Compound & Space group & Theory & Result \\
\hline
ordered Sn$_{0.1}$Ge$_{0.9}$ & P2$_1$, no. 4 & r²SCAN+rVV10 & volume of the conventional unit cell 472.8 Å³; number of atoms in the cell 20; volume per atom 23.64 Å³ \\
α-gallium(III) nitride & - & GGA-PBE & volume of the conventional unit cell 47.06 Å³; number of formula units Z 2; volume per atom 11.76 Å³ \\
YInS$_2$ & R$\bar{3}$m, no. 166 & PET-OMAD-S (machine-learned potential) & volume of the conventional unit cell (hexagonal axes, Z = 3) 294.8 Å³ \\
tin monotelluride & P6$_3$/mmc, no. 194 & HSE03 & volume of the conventional unit cell 131.3 Å³; number of atoms in the cell 4 \\
ZrRuZnIn & F$\bar{4}$3m, no. 216 & r²SCAN-L & volume of the conventional unit cell 280.0 Å³; number of formula units Z 4 \\
In$_4$PAs$_2$Sb & P$\bar{4}$m2, no. 115 & GGA-PBEsol & volume of the conventional unit cell 232.2 Å³; number of formula units Z 1; volume per atom 29.03 Å³ \\
hexagonal-diamond germanium & - & AM05 & volume of the conventional unit cell (4 atoms) 93.99 Å³ \\
BaLaMgSbO6 & Pc & r2SCAN meta-GGA & volume of the conventional unit cell 263.0 Å³; number of atoms in the cell 20; volume per atom 13.15 Å³ \\
LiCdPO$_4$ & Pna2$_1$, no. 33 & r2SCAN meta-GGA & volume of the conventional unit cell 324.2 Å³; number of formula units Z 4 \\
scandium oxyorthosilicate & C2/c, no. 15 & HSE06 hybrid DFT & volume of the conventional unit cell 1156 Å³; number of atoms in the cell 96; volume per atom 12.04 Å³ \\
Ta$_{12}$Nb$_3$Hg$_3$N$_7$ & P$\bar{3}$1m, no. 162 & r2SCAN meta-GGA & volume of the conventional unit cell (50 atoms) 720.5 Å³; volume per atom 14.41 Å³ \\
CuAu$_2$ & C2/m, no. 12 & EAM (force field) & volume of the conventional unit cell 184.1 Å³; number of atoms in the cell 12 \\
zirconium monogermanide & Fm$\bar{3}$m, no. 225 & rSCAN & volume of the conventional unit cell 163.3 Å³; number of formula units Z 4 \\
thortveitite (scandium disilicate) & - & SevenNet-l3i5 (machine-learned potential) & volume of the conventional unit cell (22 atoms) 260.2 Å³ \\
SnGe3TeSe3 & Pm & rVV10 & volume of the conventional unit cell 217.2 Å³; number of formula units Z 1 \\
GdAgS2 & R-3m & MACE-MPA-0 (machine-learned potential) & volume of the conventional unit cell (hexagonal axes) 263.5 Å³; number of formula units Z 3 \\
Ag & Fm-3m & r2SCAN meta-GGA & volume of the conventional unit cell 69.21 Å³; number of atoms in the cell 4; volume per atom 17.30 Å³ \\
Hf$_8$CoSi$_3$ & P422, no. 89 & r2SCAN meta-GGA & volume of the conventional unit cell 221.4 Å³; number of formula units Z 1 \\
Sn$_3$Si$_6$C & Imm2, no. 44 & GGA-PBEsol & volume of the conventional unit cell (Z = 2) 430.6 Å³ \\
RbNa$_2$Al$_4$Ti$_6$N$_{13}$ & P3m1, no. 156 & r²SCAN+rVV10 & volume of the conventional unit cell 283.4 Å³; number of formula units Z 1 \\
RhCu & P-6m2 & PET-OMat-S (machine-learned potential) & volume of the conventional unit cell (2 atoms) 26.42 Å³ \\
CdHgTe$_2$ & P3m1, no. 156 & PET-MAD-S 1.6 (machine-learned potential) & volume of the conventional unit cell 141.7 Å³; number of formula units Z 1 \\
HfMoSi & F-43m & GGA-PBE & volume of the conventional unit cell 233.8 Å³; number of formula units Z 4; volume per atom 19.48 Å³ \\
Cr$_2$RuRh$_9$ & P4/mmm, no. 123 & r2SCAN meta-GGA & volume of the conventional unit cell (12 atoms) 163.3 Å³; volume per atom 13.61 Å³ \\